First-principles data

r²SCAN predicts that K2SrTa2O7 (space group I4/mmm) has a net moment of 0.00 μB/formula unit.
r2SCAN+rVV10 predicts that triclinic HgB3O5 (space group P-1) has a net moment of 0.00 μB/formula unit.
BEEF-vdW predicts that tetragonal MnInSn (space group P4/mbm) (remark: another spin order may be lower) has a net moment of 2.24 μB/formula unit.
HSE06 gives trigonal BaIrPtO6 (space group P312) (remark: other calculations of this phase find no net moment) a net moment of 3.00 μB/formula unit.
r²SCAN gives tetragonal Ru2FeSi (space group P4/mmm) a net moment of 0.00 μB/formula unit.
PBE predicts that hexagonal MnS (space group P63/mmc) (remark: not the ground state) has a net moment of 4.20 μB/formula unit.
MS1 gives monoclinic MnBr2 (space group C2/m) a net moment of 0.00 μB/formula unit.
HSE06 gives ZnMn2O4 (space group I41/amd) (remark: in its own antiferromagnetic order) a net moment of 0.00 μB/formula unit.
rev-vdW-DF2 predicts that monoclinic Ba5YO6 (space group C2/m) has a net moment of 0.00 μB/formula unit.
r2SCAN+U gives AcFePuO6 (space group P312) a net moment of 0.00 μB/formula unit.
r²SCAN gives hexagonal BiCl3 (space group P63/m) a net moment of 0.00 μB/formula unit.
r²SCAN gives CaAlO(BO3) (space group P-6) a net moment of 0.00 μB/formula unit.
r2SCAN+rVV10 predicts that monoclinic BiIrO3 (space group P21/m) has a net moment of 0.00 μB/formula unit.
r²SCAN gives monoclinic Sr5Ni3Ga2O14 (space group C2) a net moment of 0.00 μB/formula unit.
PBE predicts that tetragonal Ba2RuNbO6 (space group P4/mmm) (remark: another spin order may be lower) has a net moment of 1.30 μB/formula unit.
r²SCAN predicts that monoclinic RbNaBr6 (space group P2/m) has a net moment of 0.00 μB/formula unit.